{"formula": "HfVBr6", "sg": "P-31m", "case": "at 300 K", "xc": "r2SCAN+U+rVV10", "κL along a in a single 100 nm grain [W m-1 K-1]": 0.49, "single-grain lattice thermal conductivity κl (b axis, 100 nm grain) [W m-1 K-1]": 0.49, "grain-interior phonon thermal conductivity parallel to c at 100 nm grain size [W m-1 K-1]": 4.8}
{"formula": "Nd₂O₂Se", "sg": "P3̄m1", "case": "evaluated at temperature T = 600 K", "xc": "r2SCAN", "κL along a in a single 100 nm grain [W m-1 K-1]": 5.2, "single-grain lattice thermal conductivity κl (b axis, 100 nm grain) [W m-1 K-1]": 5.2, "grain-interior phonon thermal conductivity parallel to c at 100 nm grain size [W m-1 K-1]": 3.4}
{"formula": "BaHBr", "sg": "P4/nmm", "case": "at 600 K", "xc": "r2SCAN+rVV10", "κL along a in a single 100 nm grain [W m-1 K-1]": 1.5, "single-grain lattice thermal conductivity κl (b axis, 100 nm grain) [W m-1 K-1]": 1.5, "grain-interior phonon thermal conductivity parallel to c at 100 nm grain size [W m-1 K-1]": 1.0}
{"formula": "Al₅Sb₃Te₃", "sg": "Pmm2", "case": "evaluated at temperature T = 300 K", "xc": "r2SCAN+rVV10", "κL along a in a single 100 nm grain [W m-1 K-1]": 7.6, "single-grain lattice thermal conductivity κl (b axis, 100 nm grain) [W m-1 K-1]": 2.9, "grain-interior phonon thermal conductivity parallel to c at 100 nm grain size [W m-1 K-1]": 3.7}